Task: estimate the PBEsol+DMFT result for D019 Ti3Ga in P6_3/mmc.
Answer: Sommerfeld coefficient 9.224 mJ/(mol K²)

Q: What does r2SCAN meta-GGA give for Pt-substituted Ni3In (7 of 18 Ni sites)?
A: The relative volume of formation is -10.3 %, the formation enthalpy is -0.243 eV/atom and the reaction energy for formation from competing phases is 0.076 eV/atom.